Computed values

| Compound | Symmetry | Functional | Result |
|---|---|---|---|
| Ba3SrPb2O6 | P-3m1 | HSE06 | unit cell volume (12 atoms) 247.1 Å³; volume per atom 20.59 Å³ |
| diamond-cubic Ge | Fd-3m | PET-OMAD-S (machine-learned potential) | unit cell volume 182.4 Å³; number of atoms in the cell 8 |
| Zn2PdAg | P4/mmm, No. 123 | r²SCAN | unit cell volume 58.64 Å³; number of atoms in the cell 4 |
| Cd5Te4S | R3m, No. 160 | r²SCAN | unit cell volume (hexagonal axes) 993.6 Å³; number of atoms in the cell 30; volume per atom 33.12 Å³ |
| Hg3ZnTe4 | P-43m, No. 215 | PBEsol+D3 | unit cell volume 258.8 Å³; number of formula units Z 1 |
| Sc2O3 (scandium sesquioxide) | R-3c, No. 167 | PET-OMat-S (machine-learned potential) | unit cell volume (hexagonal axes, 30 atoms) 358.6 Å³; volume per atom 11.95 Å³ |
| TaY3S7 | P6_3mc, No. 186 | r²SCAN | unit cell volume 495.0 Å³; number of atoms in the cell 22 |
| Cu4Si2Te5S | Cm | GGA-PBEsol | unit cell volume 572.0 Å³; number of atoms in the cell 24 |
| Al2Ga2Ca2Se3S5 | P1, No. 1 | r²SCAN | unit cell volume 336.6 Å³; number of formula units Z 1; volume per atom 24.04 Å³ |
| GaIn3Sb4 | P-43m, No. 215 | r2SCAN+rVV10 | unit cell volume 264.3 Å³; number of formula units Z 1 |
| VCl3 | R-3 | revPBE+D3 | unit cell volume (hexagonal axes) 515.0 Å³; number of formula units Z 6 |
| Ga4NP2Sb | Fmm2, No. 42 | r²SCAN | unit cell volume (Z = 4) 615.9 Å³; volume per atom 19.25 Å³ |
| NiPd2Cu | P4/mmm | r²SCAN | unit cell volume 52.36 Å³; number of atoms in the cell 4 |
| rutile magnesium difluoride | - | GGA-PBE | unit cell volume (Z = 2) 68.28 Å³ |
| Ta4Hf4SiGe3 | Amm2, No. 38 | HSE06 | unit cell volume 435.4 Å³; number of formula units Z 2 |
| U3Si5B7 | Pm | r²SCAN | unit cell volume (15 atoms) 196.3 Å³; volume per atom 13.09 Å³ |
| K3CrMn2P3 | Cmme | r²SCAN | unit cell volume (Z = 4) 820.1 Å³ |
| TiGe7O16 | P2/m, No. 10 | r²SCAN | unit cell volume (Z = 1) 226.8 Å³; volume per atom 9.450 Å³ |
| InMoTi6 | R-3m, No. 166 | r²SCAN | unit cell volume (hexagonal axes) 423.6 Å³; number of atoms in the cell 24 |
| InZn2Pt | Cmcm, No. 63 | r²SCAN | unit cell volume (16 atoms) 282.6 Å³ |
| HgCl (mercury monochloride) | Fdd2, No. 43 | r2SCAN+rVV10 | unit cell volume (32 atoms) 849.9 Å³ |
| WAlGaO6 | P312, No. 149 | r2SCAN+rVV10 | unit cell volume 86.22 Å³; number of formula units Z 1 |
| In2Ir2Rh4BC | I4/mmm, No. 139 | GGA-PBEsol | unit cell volume 273.6 Å³; number of atoms in the cell 20; volume per atom 13.68 Å³ |
| CdPd7 | Fm-3m, No. 225 | PET-MAD-S 1.6 (machine-learned potential) | unit cell volume 490.7 Å³; number of formula units Z 4 |